Simulation summary

Q: What does rigid-ion Morse (force field) give for ZnO in No. 186?
A: The unit cell volume (Z = 6) is 139.8 Å³.